At the PBEsol level, In2Ga2N3Sb in R3m (at 4 GPa) shows a minimum optical phonon frequency ω_min at the Γ point (imaginary modes negative) of 28.31 cm-1.
At the PET-OMAD-S (machine-learned potential) level, Ti2S in P6_3/mmc shows a minimum optical phonon frequency ω_min at the Γ point (imaginary modes negative) of 107.2 cm-1.